{"compound": "SrPt₂In₇", "space_group": "I4/mmm", "method": "DFT (r2SCAN)", "absorption of a small sphere in water (400 to 700 nm) [μm²/μm³]": 15, "absorption of a small sphere in water (700 to 1350 nm) [μm²/μm³]": 4.3}